{"formula": "YAG (Y3Al5O12)", "sg": "Ia-3d", "xc": "r2SCAN", "average linear thermal expansivity at T = 300 K [×10⁻⁶ K⁻¹]": 6.5, "mean α_L (300–1000 K) [×10⁻⁶ K⁻¹]": 8.1, "full-QHA average linear expansion coefficient α at 300 K [×10⁻⁶ K⁻¹]": 6.7, "thermodynamic Gruneisen parameter (300 K)": 1.34, "(∂P/∂T)_V at 300 K [MPa/K]": 3.6, "relative volume increase due to zero-point motion [% of volume]": 0.78, "measured": "linear thermal expansion coefficient 8.2 10⁻⁶/K (single crystal), Grüneisen parameter 1.3 (bcc, high-temperature value, thermal expansion)"}
{"formula": "AlB2-type TiB₂", "sg": "P6/mmm", "xc": "r2SCAN", "average linear thermal expansivity at T = 300 K [×10⁻⁶ K⁻¹]": 5.0, "mean α_L (300–1000 K) [×10⁻⁶ K⁻¹]": 7.1, "full-QHA average linear expansion coefficient α at 300 K [×10⁻⁶ K⁻¹]": 5.1, "thermodynamic Gruneisen parameter (300 K)": 1.32, "(∂P/∂T)_V at 300 K [MPa/K]": 3.8, "relative volume increase due to zero-point motion [% of volume]": 0.95, "measured": "linear thermal expansion coefficient 8.1 10⁻⁶/K (AlB2 type)"}
{"formula": "CaIr₂Ge₂", "sg": "I4/mmm", "xc": "r2SCAN", "average linear thermal expansivity at T = 300 K [×10⁻⁶ K⁻¹]": 9.5, "mean α_L (300–1000 K) [×10⁻⁶ K⁻¹]": 9.9, "full-QHA average linear expansion coefficient α at 300 K [×10⁻⁶ K⁻¹]": 10.1, "thermodynamic Gruneisen parameter (300 K)": 1.65, "(∂P/∂T)_V at 300 K [MPa/K]": 3.6, "relative volume increase due to zero-point motion [% of volume]": 0.36}
{"formula": "ScGe2", "sg": "Cmcm", "xc": "r2SCAN", "average linear thermal expansivity at T = 300 K [×10⁻⁶ K⁻¹]": 14.1, "mean α_L (300–1000 K) [×10⁻⁶ K⁻¹]": 14.9, "full-QHA average linear expansion coefficient α at 300 K [×10⁻⁶ K⁻¹]": 15.2, "electronic part of the thermal expansion [×10⁻⁶ K⁻¹]": 0.1, "thermodynamic Gruneisen parameter (300 K)": 1.61, "(∂P/∂T)_V at 300 K [MPa/K]": 3.5}